α-Al2O3 [R-3c], Hf on Al's site next to N on O's site by hybrid DFT (HSE06) (remark: Hf_Al–N_O(+4) may not be converged) => transition level ε(4+/2+) measured from the VBM 0.44 eV, transition level ε(4+/2+) measured down from the CBM 7.66 eV
Ra2CrPaO6 [No. 225] by r²SCAN+U => E_above_hull 0.0 meV atom⁻¹, crystallographic density D_x 9.13 g/cm³, spin-orbit-corrected formation energy per atom -3.282 eV per atom